compound	space group	system	functional	result
In4Se3S	P63mc	-	r2SCAN+rVV10	density 5.27 g/cm³; energy above competing phases 8 meV/atom; cohesive energy 3.38 eV/atom
Zr<sub>2</sub>TiVS<sub>8</sub>	P-3m1, trigonal	at 2 GPa	BEEF-vdW	largest spin moment on one atom 1.168 μB